Computed values

We ran MACE-MPA-0 (machine-learned potential) on Zr<sub>4</sub>MoN<sub>5</sub> in R-3m, #166 and found that its unit cell volume (hexagonal axes, 30 atoms) is 357.6 Å³ and its volume per atom is 11.92 Å³.
When La<sub>2</sub>H<sub>2</sub>Se in P-3m1, #164 is calculated with r2SCAN, the unit cell volume is 102.7 Å³ and the number of formula units Z is 1.
We ran LDA on ZrTe2S in P21/m and found that its conventional cell volume is 196.5 Å³ and its number of formula units Z is 2.
When Y<sub>4</sub>Bi<sub>3</sub>Te in R-3m, #166 is calculated with r2SCAN+rVV10, the unit cell volume (hexagonal axes) is 736.8 Å³, the number of atoms in the cell is 24 and the volume per atom is 30.70 Å³.
When Rb<sub>2</sub>KScF<sub>6</sub> in I4/m, #87 is calculated with r2SCAN, the cell volume is 363.0 Å³ and the number of formula units Z is 2.
When InSc in P4/mmm is calculated with optPBE-vdW, the unit cell volume is 45.39 Å³ and the number of atoms in the cell is 2.
We ran vdW-DF3-opt2 on 2H-barium nickelate in P6<sub>3</sub>/mmc and found that its unit-cell volume is 132.3 Å³, its number of atoms in the cell is 10 and its volume per atom is 13.23 Å³.
When rock-salt YAs in Fm-3m, #225 is calculated with PET-OMat-S (machine-learned potential), the conventional cell volume (8 atoms) is 198.2 Å³ and the volume per atom is 24.77 Å³.
When MnIr<sub>2</sub> in Cmcm, #63 is calculated with r2SCAN, the volume of the conventional unit cell is 165.7 Å³, the number of atoms in the cell is 12 and the volume per atom is 13.81 Å³.
When rock-salt PbTe in Fm-3m, #225 is calculated with MS2, the cell volume V is 267.6 Å³ and the number of atoms in the cell is 8.
We ran PBE on InF3 in R-3c and found that its volume of the conventional unit cell (hexagonal axes) is 394.1 Å³ and its number of formula units Z is 6.
We ran PBE+U on Li<sub>3</sub>Ni<sub>3</sub>SiO<sub>8</sub> in P2/m, #10 and found that its unit cell volume is 134.7 Å³ and its number of atoms in the cell is 15.
We ran r2SCAN+rVV10 on Nb3WSe2S6 in Imm2 and found that its cell volume (24 atoms) is 475.9 Å³.
We ran r2SCAN on Am<sub>8</sub>Sb<sub>3</sub>O<sub>8</sub> in C2/m, #12 and found that its unit cell volume is 770.3 Å³, its number of atoms in the cell is 38 and its volume per atom is 20.27 Å³.
When InAl4N2P3 in R3m is calculated with vdW-DF3-opt2, the unit cell volume (hexagonal axes) is 521.7 Å³ and the number of atoms in the cell is 30.
We ran r2SCAN+rVV10 on K3MnSc3Te8 in R-3m and found that its cell volume V (hexagonal axes) is 1483 Å³ and its number of formula units Z is 3.